{"compound": "Sn3Ru4Nb", "space_group": "I4/mmm", "method": "r2SCAN", "electric field gradient V_zz at Nb [×10²¹ V/m²]": 0.65, "η of the EFG at Nb": 0.25, "magnitude of the Nb quadrupole coupling constant [MHz]": 5.04, "position of the highest-frequency peak in the niobium NQR spectrum [MHz]": 0.835, "electric field gradient V_zz at Ru [×10²¹ V/m²]": 1.66, "η of the EFG at Ru": 0.14}
{"compound": "SnPbBaCl6", "space_group": "P42nm", "method": "r²SCAN+rVV10", "electric field gradient V_zz at Ba [×10²¹ V/m²]": 5.98, "η of the EFG at Ba": 0.12, "magnitude of the Ba quadrupole coupling constant [MHz]": 34.1, "position of the highest-frequency peak in the barium NQR spectrum [MHz]": 17.1, "electric field gradient V_zz at Pb [×10²¹ V/m²]": -5.88, "η of the EFG at Pb": 0.99}
{"compound": "La2CoZnC", "space_group": "P4/mmm", "method": "r2SCAN", "electric field gradient V_zz at La [×10²¹ V/m²]": -29.4, "η of the EFG at La": 0.14, "magnitude of the La quadrupole coupling constant [MHz]": 147, "position of the highest-frequency peak in the lanthanum NQR spectrum [MHz]": 31.3, "electric field gradient V_zz at Co [×10²¹ V/m²]": -10.9, "η of the EFG at Co": 0.06}
{"compound": "La2Co2SnGeC", "space_group": "Cm", "method": "r2SCAN", "electric field gradient V_zz at C [×10²¹ V/m²]": -3.46, "η of the EFG at C": 0.11}
{"compound": "Rh2Mn", "space_group": "Pnma", "method": "r2SCAN", "electric field gradient V_zz at Mn [×10²¹ V/m²]": 0.69, "η of the EFG at Mn": 0.94, "magnitude of the Mn quadrupole coupling constant [MHz]": 5.47, "position of the highest-frequency peak in the manganese NQR spectrum [MHz]": 1.46}
{"compound": "PaRb6O6", "space_group": "R-3", "method": "r2SCAN", "electric field gradient V_zz at Rb [×10²¹ V/m²]": -10.5, "η of the EFG at Rb": 0.79, "magnitude of the Rb quadrupole coupling constant [MHz]": 33.7, "position of the highest-frequency peak in the rubidium NQR spectrum [MHz]": 18.5, "electric field gradient V_zz at O [×10²¹ V/m²]": 3.54, "η of the EFG at O": 0.19}
{"compound": "TlNa2K3Br6", "space_group": "C2/m", "method": "r²SCAN+rVV10", "electric field gradient V_zz at Na [×10²¹ V/m²]": 0.156, "η of the EFG at Na": 0.64, "magnitude of the Na quadrupole coupling constant [MHz]": 0.393, "position of the highest-frequency peak in the sodium NQR spectrum [MHz]": 0.210, "electric field gradient V_zz at Tl [×10²¹ V/m²]": -3.61, "η of the EFG at Tl": 0.61}
{"compound": "MgMoO4 (magnesium molybdate)", "space_group": "P2/c", "method": "r2SCAN", "electric field gradient V_zz at Mg [×10²¹ V/m²]": 0.36, "η of the EFG at Mg": 0.86, "magnitude of the Mg quadrupole coupling constant [MHz]": 1.75, "position of the highest-frequency peak in the magnesium NQR spectrum [MHz]": 0.473, "electric field gradient V_zz at Mo [×10²¹ V/m²]": 12.0, "η of the EFG at Mo": 0.13}
{"compound": "Hf2SnC (hafnium tin carbide)", "space_group": "R-3m", "method": "r2SCAN", "electric field gradient V_zz at C [×10²¹ V/m²]": 0.14, "η of the EFG at C": 0.00}
{"compound": "C10H16Cl2Si2", "space_group": "P21/c", "method": "r²SCAN+rVV10", "electric field gradient V_zz at Si [×10²¹ V/m²]": 8.11, "η of the EFG at Si": 0.21, "electric field gradient V_zz at Cl [×10²¹ V/m²]": 17.4, "η of the EFG at Cl": 0.02, "magnitude of the Cl quadrupole coupling constant [MHz]": 34.4, "position of the highest-frequency peak in the chlorine NQR spectrum [MHz]": 17.2}
{"compound": "MoGd2Ra3O9", "space_group": "P-3m1", "method": "r2SCAN", "electric field gradient V_zz at Gd [×10²¹ V/m²]": -0.47, "η of the EFG at Gd": 0.00, "magnitude of the Gd quadrupole coupling constant [MHz]": 14.3, "position of the highest-frequency peak in the gadolinium NQR spectrum [MHz]": 7.16, "electric field gradient V_zz at Mo [×10²¹ V/m²]": 1.24, "η of the EFG at Mo": 0.00}
{"compound": "Ga10PtY2", "space_group": "I4/mmm", "method": "r2SCAN", "electric field gradient V_zz at Y [×10²¹ V/m²]": 2.85, "η of the EFG at Y": 0.00}